DFT results

CsRb₂LuI₆ (space group R3) was studied in LDA, where its computed electronic band gap equals 3.6 eV.
Measurements on unstrained MoAs2 (C2/m) find a band gap of 0 eV (a metal, no gap). MoAs₂ (space group C2/m) ((010) plane strained biaxially by -1%) was studied in PBEsol, where its computed electronic band gap equals 0.0 eV.